Calculated properties

Zn8Se7S [F-43m], light: 520, lifetime: 1, gap: HSE06, bands: semilocal / a photovoltaic cell's simulation (drift-diffusion, with HSE06's gap and AMSET on r2SCAN's bands) / cell efficiency under the laser at 520 nm: 62.2 % / open-circuit voltage under the laser at 520 nm: 1.82 V / short-circuit current per watt under the laser at 520 nm: 403 mA/W / fill factor under the laser at 520 nm: 85 %